Computed values

r²SCAN gives Y$_{3}$Au$_{4}$Ga$_{4}$ [Immm] a calculated band gap with spin-orbit coupling of 0.00 eV.

r²SCAN predicts that GdIr$_{2}$B$_{2}$ [Fddd] has a calculated band gap with spin-orbit coupling of 0.00 eV.

r²SCAN gives Mg2PdAu [P4/mmm] a calculated band gap with spin-orbit coupling of 0.00 eV.

r²SCAN gives NbW$_{4}$Mo [C2/m] a calculated band gap with spin-orbit coupling of 0.00 eV.

r²SCAN predicts that ScPd$_{14}$Au [P4/mmm] has a calculated band gap with spin-orbit coupling of 0.00 eV.

HSE06 predicts that Bi$_{8}$Te$_{9}$ [R$\bar{3}$m] has a calculated band gap with spin-orbit coupling of 0.00 eV.

HSE06 gives CsOsIrP2 [I-4m2] a calculated band gap with spin-orbit coupling of 0.00 eV.

HSE06 predicts that InTe$_{2}$ [Cmcm] has a calculated band gap with spin-orbit coupling of 0.00 eV.

r²SCAN gives Sr$_{2}$AuZn$_{2}$ [C2/m] a calculated band gap with spin-orbit coupling of 0.00 eV.

r²SCAN+rVV10 predicts that laitakarite (Bi$_{4}$Se$_{2}$S) has a calculated band gap with spin-orbit coupling of 0.00 eV.

HSE06 gives NaLiMg2Zn2Al2Te8 [P-4] a calculated band gap with spin-orbit coupling of 2.44 eV.

r²SCAN+rVV10 gives La$_{3}$CoTe [Pnma] a calculated band gap with spin-orbit coupling of 0.00 eV.

r²SCAN gives FePdSb6 [C2/m] a calculated band gap with spin-orbit coupling of 0.00 eV.

r²SCAN predicts that Mn4NiAuN2 [P-6m2] has a calculated band gap with spin-orbit coupling of 0.00 eV.

In the lab, CuTeSe (phase not stated) shows a band gap of 0 eV (a metal, no gap). HSE06 predicts that CuTeSe [Pnma] has a calculated band gap with spin-orbit coupling of 0.00 eV.

HSE06 gives the random-alloy phase of Ca$_{0.508}$Ba$_{0.492}$O [Fm$\bar{3}$m] a calculated band gap with spin-orbit coupling of 3.87 eV.